Calculated properties

tetragonal KHF2; PET-MAD-S 1.6 (machine-learned potential); unit cell volume: 212.3 Å³; number of atoms in the cell: 16
PrY3Bi8Ta4O28 (space group P2/m); r2SCAN; unit cell volume: 647.2 Å³; number of atoms in the cell: 44; volume per atom: 14.71 Å³
Mg4Zn3CdS8 (space group C2); LDA; unit cell volume: 680.6 Å³; number of formula units Z: 2; volume per atom: 21.27 Å³
FrCsH2O2 (space group Cm); PBEsol; unit cell volume: 217.4 Å³; number of formula units Z: 2
YFeTe3 (space group Pm-3m); LDA (remark: doubtful); unit cell volume (Z = 1): 124.6 Å³; volume per atom: 24.92 Å³
Na5Mn3F12 (space group P-1); r2SCAN+U; unit cell volume: 250.8 Å³; number of formula units Z: 1
Na20Sr6P3 (space group P-3); r2SCAN; unit cell volume (58 atoms): 2303 Å³
Be3Hg2S3Te2 (space group I-4m2); PET-MAD-S 1.6 (machine-learned potential); unit cell volume: 434.9 Å³; number of atoms in the cell: 20
Ba15CaCu16O24 (space group Cm); r2SCAN; unit cell volume: 2326 Å³; number of atoms in the cell: 112
CdMn3Se4 (space group P3m1); PBE; unit cell volume (8 atoms): 215.0 Å³
Na4MnN3 (space group C2/c); r2SCAN; unit cell volume (Z = 4): 479.4 Å³
MgAg2In (space group Fm-3m); PBEsol; unit cell volume (16 atoms): 292.4 Å³
Sc4Al3GaO12 (space group P-1); PBEsol; unit cell volume: 188.7 Å³; number of formula units Z: 1; volume per atom: 9.437 Å³
Ag2V3S6Se (space group P-62m); SevenNet-0 (machine-learned potential); unit cell volume (12 atoms): 210.1 Å³
Pd (space group Fm-3m); r2SCAN; unit cell volume: 59.71 Å³; number of atoms in the cell: 4
BaPtAl2 (space group R-3m); PBEsol; unit cell volume (hexagonal axes, 12 atoms): 290.0 Å³
alpha-BeCl2; r2SCAN+rVV10; unit cell volume (Z = 4): 260.0 Å³; volume per atom: 21.67 Å³
Pd3PtAg2S6 (space group P-3m1); r2SCAN; unit cell volume: 222.9 Å³; number of formula units Z: 1; volume per atom: 18.57 Å³
Hf2Zr3O10 (space group R-3m); PET-MAD-S 1.6 (machine-learned potential); unit cell volume (hexagonal axes): 488.7 Å³; number of formula units Z: 3
Zn3PtO5 (space group Pca21); r2SCAN; unit cell volume (Z = 4): 410.8 Å³; volume per atom: 11.41 Å³
rocksalt InSb; r2SCAN; unit cell volume: 225.4 Å³; number of atoms in the cell: 8
MgHfZrPd (space group P4mm); HSE06; unit cell volume: 79.92 Å³; number of formula units Z: 1
Pd2AuBi (space group Fm-3m); r2SCAN; unit cell volume: 291.5 Å³; number of formula units Z: 4
CuHgScTe3 (space group Cm); r2SCAN; unit cell volume (Z = 2): 383.4 Å³